Calculated properties

Crystal & Space group & Method & Result \\
\hline
SrCo5P3 & Cmcm & r2SCAN meta-GGA & conventional cell volume (Z = 4) 470.9 Å³; volume per atom 13.08 Å³ \\
VRhIrZn & Pmm2 & r2SCAN meta-GGA & conventional cell volume (Z = 2) 108.3 Å³; volume per atom 13.54 Å³ \\
LaYbIn4 & P-6m2 & GGA-PBE & conventional cell volume (Z = 1) 166.2 Å³; volume per atom 27.70 Å³ \\
GaZn$_{4}$Ni$_{5}$ & P4/m & PET-OMat-S (machine-learned potential) & conventional cell volume 120.9 Å³; number of atoms in the cell 10; volume per atom 12.09 Å³ \\
Ba3Sc2N4 & C2/c & r2SCAN meta-GGA & conventional cell volume 730.1 Å³; number of atoms in the cell 36; volume per atom 20.28 Å³ \\
YIrP & P-62m & r2SCAN meta-GGA & conventional cell volume 152.7 Å³; number of atoms in the cell 9 \\
NbHfCN & R3m & MACE-MPA-0 (machine-learned potential) & conventional cell volume (hexagonal axes) 138.3 Å³; number of formula units Z 3; volume per atom 11.53 Å³ \\
Hf2TiO6 & Pbca & r2SCAN meta-GGA & conventional cell volume (Z = 8) 784.8 Å³; volume per atom 10.90 Å³ \\
AlGa$_{2}$P$_{2}$Sb & P3m1 & r2SCAN meta-GGA & conventional cell volume (6 atoms) 138.2 Å³ \\
CoIrMo$_{2}$ & I4/mmm & r2SCAN meta-GGA & conventional cell volume (8 atoms) 110.2 Å³ \\
Na$_{3}$YC$_{3}$O$_{9}$ & Ama2 & r2SCAN meta-GGA & conventional cell volume (Z = 4) 753.3 Å³ \\
CsMgAlP2 & Cccm & HSE06 hybrid DFT & conventional cell volume (20 atoms) 528.6 Å³ \\
calcite-type manganese carbonate & - & r2SCAN+U & conventional cell volume (hexagonal axes, 30 atoms) 310.2 Å³ \\
Cs3Rb2Cl3F2 & I4/mmm & r2SCAN+rVV10 & conventional cell volume (20 atoms) 704.8 Å³ \\
Nb2WSi6 & C222 & GGA-PBEsol & conventional cell volume (Z = 2) 252.0 Å³; volume per atom 14.00 Å³ \\
PtBaNaH$_{5}$ & Imm2 & r2SCAN meta-GGA & conventional cell volume 237.1 Å³; number of atoms in the cell 16; volume per atom 14.82 Å³ \\
PdSi & P4/nmm & PET-OMat-S (machine-learned potential) & conventional cell volume 57.75 Å³; number of atoms in the cell 4; volume per atom 14.44 Å³ \\
BiAgMg & P4/nmm & GGA-PBEsol & conventional cell volume (6 atoms) 138.4 Å³ \\
Pt$_{2}$Ti$_{2}$GeSi & R3m & r2SCAN+rVV10 & conventional cell volume (hexagonal axes, 36 atoms) 613.9 Å³ \\
HfSeTe & P21/m & rev-vdW-DF2 & conventional cell volume (Z = 2) 167.4 Å³ \\
BeMgSe$_{2}$ & I$\bar{4}$2d & r2SCAN meta-GGA & conventional cell volume 341.3 Å³; number of formula units Z 4; volume per atom 21.33 Å³ \\
Zn$_{2}$CdMgS$_{4}$ & Pm & PET-OMAD-S (machine-learned potential) & conventional cell volume 170.9 Å³; number of atoms in the cell 8 \\
Bi$_{2}$Se$_{2}$S & Pnma & r2SCAN+rVV10 & conventional cell volume 550.6 Å³; number of formula units Z 4 \\
Na$_{2}$S & P4$_{2}$/mmc & r2SCAN meta-GGA & conventional cell volume 139.7 Å³; number of atoms in the cell 6 \\
Pb$_{3}$GeSe$_{8}$ & P2/m & r2SCAN+rVV10 & conventional cell volume (12 atoms) 302.4 Å³ \\
VLa$_{2}$CaO$_{6}$ & P2$_{1}$/c & r2SCAN+U & conventional cell volume 268.0 Å³; number of formula units Z 2 \\
Sn$_{2}$NiY & Immm & r2SCAN meta-GGA & conventional cell volume (32 atoms) 691.5 Å³ \\
Pb$_{3}$SnTi$_{12}$ & Imm2 & r2SCAN+rVV10 & conventional cell volume 577.9 Å³; number of atoms in the cell 32 \\
Ni$_{3}$Pt$_{2}$ & I4/mmm & GGA-PBE & conventional cell volume (Z = 2) 129.1 Å³; volume per atom 12.91 Å³ \\
Ti$_{2}$Se & P6$_{3}$/mmc & TM & conventional cell volume (Z = 2) 103.2 Å³; volume per atom 17.20 Å³ \\
InLi$_{3}$H$_{6}$ & P2$_{1}$/c & r2SCAN meta-GGA & conventional cell volume (Z = 2) 190.8 Å³; volume per atom 9.540 Å³ \\
OsAcSi & P4/nmm & r2SCAN meta-GGA & conventional cell volume (Z = 2) 142.8 Å³ \\